Task: estimate the r2SCAN result for CaY2Se3 (P-3m1).
Answer: average Bader volume per Ca atom 13.7 Å³, average Bader volume per Y atom 16.3 Å³ and average Bader volume per Se atom 33.7 Å³